First-principles data

With r²SCAN, we obtain for hexagonal In1 Pd3 (space group P6_3/mmc, No. 194) a magnetic moment of 0.00 μB per formula unit.

With r²SCAN+rVV10, we obtain for monoclinic Ba2 Np1 S6 Tl3 (space group C2/m, No. 12) a magnetic moment of 0.00 μB per formula unit.

Calculations on rhombohedral Br3 Cl3 Cr2 (space group R32, No. 155) with r²SCAN+U yield a magnetic moment of 6.0 μB per formula unit.

With r²SCAN, we obtain for monoclinic Mg3 Pd1 Y1 (space group P2_1/m, No. 11) a magnetic moment of 0.00 μB per formula unit.

With GGA-PBE, we obtain for La2CoTiO6 (space group P4/mmm) (remark: another spin order may be lower) a magnetic moment of 0.62 μB per formula unit.

With LDA, we obtain for tetragonal Fe3 Pd5 Pt2 (space group P4/mmm, No. 123) (remark: another spin order may be lower) a magnetic moment of 10.63 μB per formula unit.

With N12, we obtain for tetragonal Au18 Hf1 Mn2 Ta3 (space group I4mm, No. 107) (remark: another spin order may be lower) a magnetic moment of 8.76 μB per formula unit.

Calculations on rhombohedral Ag3 Cl6 Sc1 (space group R-3, No. 148) with HSE yield a magnetic moment of 0.00 μB per formula unit.